First-principles data

crystal; symmetry; system; method; total magnetization of the cell [μ_B]; maximum site-projected spin moment [μ_B]
Hf2TiS6; -; neutral S vacancy in a sheet, 36-atom cell; r²SCAN; 2; 0.634
scheelite-type SrMoO4; I41/a; Ti substituting for Mo, 1 in 4; MS-PBEl; 2; 0.619
monoclinic K1 O3 Ta1; No. 12; tantalum-site titanium (5-fold site), with 25% titanium; TM; 1; 0.283
orthorhombic Rb2 Sb2 Sn1; No. 72; neutral rubidium monovacancy, periodic cell with 30 atoms; r2SCAN+D3(BJ)-ATM; 0.998; 0.110